formula, space group, method, shear modulus μ [GPa], Young modulus [GPa]
V2CoB3, Cmcm, DFT (r2SCAN), 190, 463